Crystal; Space group; Functional; Remark; Result
rhombohedral Cu3NbSSe3; R3m; DFT (PBE); -; "unit cell volume (hexagonal axes) 548.3 Å³; number of atoms in the cell 24"
trigonal PtSe3TeZr; P3m1; r²SCAN+rVV10; -; unit cell volume (Z = 1) 147.4 Å³
rhombohedral AgCo2Ni2; R-3m; DFT (PBEsol); -; conventional cell volume (hexagonal axes, 15 atoms) 176.9 Å³
trigonal S5SeZn6; P31m; r2SCAN meta-GGA; -; unit cell volume (12 atoms) 241.0 Å³
monoclinic Mg4O5Sr; P2_1/m; r2SCAN meta-GGA; -; "unit cell volume 900.8 Å³; number of formula units Z 8"
ThCu2P2; P-3m1; r2SCAN meta-GGA; -; "unit cell volume 90.30 Å³; number of atoms in the cell 5; volume per atom 18.06 Å³"
cubic Ba2NaO6Pu; Fm-3m; r²SCAN+U; -; "unit cell volume 619.2 Å³; number of formula units Z 4"
monoclinic BrCuTe2; P2_1/c; PET-OMAD-S+D3(BJ) (machine-learned potential); doubtful: it relaxed to a cell whose proportions differ from the given one's by over 8%; volume of the conventional unit cell (16 atoms) 393.9 Å³
monoclinic AlGaN5Sc3; Cm; MS2; -; "unit cell volume 209.3 Å³; number of formula units Z 2"
Cd3Mg3Se5Te; P3m1; PET-MAD-S 1.6 (machine-learned potential); -; "unit cell volume 344.3 Å³; number of formula units Z 1"
cubic Ba3Mn2O5; I2_13; r²SCAN+U; -; "unit cell volume 835.2 Å³; number of atoms in the cell 40; volume per atom 20.88 Å³"
monoclinic Al3Bi2O6Sb; C2/m; DFT-LDA; -; "unit cell volume 313.8 Å³; number of formula units Z 2"
BiAlO3; Cm; r2SCAN meta-GGA; -; "unit cell volume (Z = 2) 119.1 Å³; volume per atom 11.91 Å³"
hexagonal Cl3Zr; P6_3/mcm; PBE+D3(BJ); -; "unit cell volume 208.6 Å³; number of formula units Z 2"
C8H6Br2N2; Pca21; HSE06+D3; -; "unit-cell volume (72 atoms) 890.4 Å³; volume per atom 12.37 Å³"
CsLiMn2As2; P4mm; r²SCAN+rVV10; -; "unit-cell volume 149.9 Å³; number of formula units Z 1"
cubic Ca2Sn; Fm-3m; r²SCAN+rVV10; -; "unit cell volume 424.4 Å³; number of formula units Z 4; volume per atom 35.37 Å³"
rhombohedral MgMoN2; R-3m; SevenNet-0 (machine-learned potential); -; "unit cell volume (hexagonal axes) 119.1 Å³; number of formula units Z 3"
trigonal CuNiSb2; P-3m1; PET-OMat-S (machine-learned potential); -; "unit cell volume 74.92 Å³; number of atoms in the cell 4; volume per atom 18.73 Å³"
Ge2OF5; C2/m; SevenNet-l3i5 (machine-learned potential); -; conventional cell volume (Z = 4) 383.0 Å³
orthorhombic CrSn2; Fddd; DFT (PBEsol); not the ground state; cell volume (Z = 8) 491.7 Å³
monoclinic GeN4SiZn2; Pc; DFT (PBE); -; "unit cell volume 178.7 Å³; number of formula units Z 2"
cubic Mn2OsSn; F-43m; HSE06 hybrid DFT; -; "volume of the conventional unit cell 257.5 Å³; number of formula units Z 4"
tetragonal LaOSnZn; P4/nmm; DFT (PBEsol); -; "conventional cell volume (Z = 2) 169.1 Å³; volume per atom 21.14 Å³"
tetragonal Cu2NiSi; I-4m2; PET-OMat-S (machine-learned potential); -; cell volume V (Z = 2) 91.61 Å³
SrPd2Sb; R-3m; DFT (PBEsol); -; "unit cell volume (hexagonal axes) 278.1 Å³; number of formula units Z 3"
LaRuGeH; P4/nmm; r2SCAN meta-GGA; -; "volume of the conventional unit cell (8 atoms) 138.7 Å³; volume per atom 17.34 Å³"
monoclinic CuGa3K2Se6; C2/c; revTPSS; -; "unit cell volume 2551 Å³; number of atoms in the cell 96"
triclinic Sb2Se4SnTe; P1; r2SCAN meta-GGA; -; "volume of the unit cell 293.4 Å³; number of atoms in the cell 8"
CsCl-type RuTi; -; r2SCAN meta-GGA; -; unit cell volume (Z = 1) 28.93 Å³
HfZr2PtTe8; P2/m; SCAN+rVV10; -; unit cell volume (12 atoms) 355.1 Å³
hexagonal CoCuSn2; P-6m2; PET-OMat-S (machine-learned potential); -; "conventional cell volume 145.5 Å³; number of atoms in the cell 8; volume per atom 18.18 Å³"